Cu2MgSiSe4 (Pmn21); HSEsol; volume of the unit cell (16 atoms): 345.4 Å³
BaAl2Se4 (Cccm); r2SCAN meta-GGA; volume of the unit cell: 819.6 Å³; number of atoms in the cell: 28; volume per atom: 29.27 Å³
CuNi$_3$ScThLa$_2$ (No. 25); r2SCAN meta-GGA; volume of the unit cell (Z = 1): 171.3 Å³
RbPtO6I (P312); r2SCAN meta-GGA; volume of the unit cell: 149.4 Å³; number of atoms in the cell: 9; volume per atom: 16.60 Å³
GaInCu$_2$Se$_4$ (No. 82); PBE+D3(BJ); volume of the unit cell: 370.4 Å³; number of formula units Z: 2; volume per atom: 23.15 Å³
Cs2AgVS4 (Fddd); rev-vdW-DF2; volume of the unit cell (64 atoms): 1940 Å³
Li4GaTiSi2O8(PO4) (Cc); r2SCAN meta-GGA; volume of the unit cell: 890.4 Å³; number of formula units Z: 4
Cu$_4$Ni$_3$CoMo$_2$Nb$_6$ (No. 42); DFT (PBEsol); volume of the unit cell: 903.9 Å³; number of atoms in the cell: 64; volume per atom: 14.12 Å³